Calculated properties

With PBEsol with the coupling to phonons, we obtain for Bi2Pb3Pd in P4/nmm, tetragonal an electronic heat capacity coefficient γ_el of 13.28 mJ/(mol K²).

Calculations on MgNi9V2 in P4/mmm, tetragonal with r2SCAN yield an absolute value of the nuclear quadrupole coupling constant of vanadium of 0.523 MHz and a max. NQR freq. (V) of 0.112 MHz.

Calculations on BaCu3LaSb4Th in P1, triclinic with phonons at Γ and the response to a field (r²SCAN+rVV10) yield an ε_s (AMSET input) of 28.2 and an effective energy of the polar optical phonons of 15 meV.

Calculations on P2Ru4Y in P4_2/mnm, tetragonal with r2SCAN yield a mean atomic volume of 15 Å^3/atom.

Calculations on BeGeSb2 in I-42d with r²SCAN+rVV10 yield an average Bader charge of Be of 1.46 e, an average Bader charge of Ge of -0.04 e and an average Bader charge of Sb of -0.71 e.

Calculations on Cu3Hf in Pm-3m, cubic with HSE06 yield a softest optical mode frequency at q = 0 (negative if unstable) of 60.73 cm^-1.

Calculations on GaNi2SbTi2 in I-42d, tetragonal with r2SCAN (remark: without LO-TO splitting) yield a highest optical phonon frequency at Γ of 297 cm^-1.

With r²SCAN + spin-orbit coupling, we obtain for AsGePZn in Cc, monoclinic a thermoelectric power of the undoped crystal at 600 K of -298 uV/K and a thermoelectric power of the undoped crystal at 900 K of -186 uV/K.

Calculations on GeSnY2 in Amm2, orthorhombic (1 + 1 superlattice) with AM05 (remark: doubtful: it includes the strain energy of another functional's geometry) yield an E_form of -0.9 eV atom⁻¹.

Calculations on interstitial Au diffusion in hafnium dioxide (HfO2) in Pca2_1, orthorhombic (polar orthorhombic, q=+3) with r2SCAN yield a migration energy barrier along the [0 0 1] direction of 1.91 eV, an activation barrier for migration along the (0 1 0) plane (upper bound) of 2.01 eV and an activation barrier for 3D migration (upper bound) of 2.98 eV.

Calculations on Bi6MoO12 in R-3, rhombohedral with Boltzmann equation in r²SCAN yield an off-diagonal share of the lattice thermal conductivity at 300 K from r2SCAN Boltzmann transport of 44.38 %, a κ_ph anisotropy (most conductive over least conductive direction) at T = 300 K in r2SCAN of 1.43, a r2SCAN phonon thermal conductivity κ_ph in the direction of poorest heat conduction at 300 K of 1.08 W/m-K, an average frequency-normalised phonon broadening at 300 K at the r2SCAN level of 7.8 % and a BTE-calculated mean phonon thermal conductivity κ_ph at 300 K using the r²SCAN functional of 1.24 W/m-K.

With r2SCAN, we obtain for Hg2STe in I-42d, tetragonal a mean atomic volume of 31 Å^3/atom.

With r2SCAN, we obtain for Br2H12Sr7 in P-6, hexagonal a mean Sr on-site force constant of 91 N/m, a mean H on-site force constant of 40 N/m and a mean Br on-site force constant of 56 N/m.

With r²SCAN+rVV10 with HSE06 band edges, we obtain for N on S's site in AgInSeS in Cc (in the growth that favours it most) a formation energy in the +1 charge state with the Fermi level at the valence band maximum of 4.27 eV, a formation energy in the 0 charge state with the Fermi level at the valence band maximum of 3.53 eV and a formation energy in the -1 charge state with the Fermi level at the valence band maximum of 4.07 eV.

Calculations on Au4Zn in I4/mmm, tetragonal with PET-OMat-S (machine-learned potential) yield a softest optical mode frequency at q = 0 (negative if unstable) of 46.73 cm^-1.

With r²SCAN+U+rVV10, we obtain for Cl6MoNaTl in P-31c, trigonal an E_hull of 73 meV per atom, a density of 3.40 g cm⁻³ and a ΔE_f with SOC of -1.286 eV atom⁻¹.